Computed values

DFT (r2SCAN) run on ScAlO3 (space group P6_3cm) finished: cell volume V = 306.6 Å³, number of atoms in the cell = 30
r2SCAN+rVV10 run on Bi2MnHfS6 (space group Pbcn) finished: cell volume V (40 atoms) = 884.4 Å³, volume per atom = 22.11 Å³